Simulation summary

CaCoN [P42/mmc], at 300 K by DFT-r2SCAN → third- to second-order force ratio F_3/F_2 in percent at classical thermal displacements 16, four-phonon percentage of the total scattering rate of heat-carrying phonons 6, coherences' conductivity κ_C as a percentage of total lattice thermal conductivity 2
SnPtTb [P-62m, no. 189] by DFT-r2SCAN → D(E_F) 0.29 per eV per atom
Al2IrCa [Cmcm, no. 63] by DFT-r2SCAN → width of the hyperbolic region 0.00 eV, mean interband ε″ (800–2500 nm) 28
ZnPd4Fe [P4/mmm, no. 123] by DFT-r2SCAN → minimum Fe–Pd interatomic distance 2.59 angstrom, minimum Pd–Zn interatomic distance 2.59 angstrom
Hg4MgS2Se3 [R3m, no. 160] by PET-OMat-S (machine-learned potential) → volume 28.4 Å³/atom
Ti2FeCoPt2Al2 [P-4m2] by DFT-r2SCAN → partial DOS of Ti 3d states at E_F per eV and Ti atom 0.54, partial DOS of Fe 3d states at E_F per eV and Fe atom 0.64, partial DOS of Co 3d states at E_F per eV and Co atom 0.17, partial DOS of Pt 5d states at E_F per eV and Pt atom 0.19, partial DOS of Al 3p states at E_F per eV and Al atom 0.17
Cu4Zn3Ga [P4/mmm] by DFT-r2SCAN → electron occupation of the 4p subshell per gallium atom 3.3, mean energy of the filled gallium 4p states measured from the Fermi level -4.14 eV
Heusler Ru2HfSn [Fm-3m] by DFT-r2SCAN → E_f -0.68 eV/atom
Ir4NbLa2Si3 [P-4m2, no. 115] by DFT-r2SCAN → absolute value of the nuclear quadrupole coupling constant of niobium 41.6 MHz, position of the highest-frequency peak in the niobium NQR spectrum 6.93 MHz
Be2HgTl2F8 [R-3m, no. 166] by r2SCAN+rVV10 → VB1–VB2 splitting 0.83 eV
Ba2ScGaO5 [Imma] by DFT-r2SCAN → VB1–VB2 splitting 0.00 eV
crystalline Ta3AlC4 on amorphous Al2O3 by DFT-r2SCAN (remark: a learned potential made the glass) → Φ_m of the separated electrode 3.643 eV, work of adhesion W_ad for rigid separation 1.427 J m⁻²